r2SCAN+rVV10 gives WSe2 (P63/mmc) a layer thickness between outermost nuclei of 3.33 Å, a layer strain when freed of 0.0 %, a layer spacing in the crystal of 6.57 Å and a shortest contact between layers of 3.76 Å.